PET-MAD corrected by r2SCAN, by thermodynamic integration gives double perovskite calcium magnesium tungstate (Ca2MgWO6) a heat of fusion by a potential corrected by DFT of 196 kJ/mol, a change of volume on melting by a potential corrected by DFT of 22.2 % and a melting point of 2102 K.